Computed values

formula; space group; method; hole mass along the b-axis [m_e]; effective hole mass 15° away from the [101̄] direction [m_e]
C₆H₆AgNO₄; P2₁/c, monoclinic; r2SCAN+rVV10; 10; 19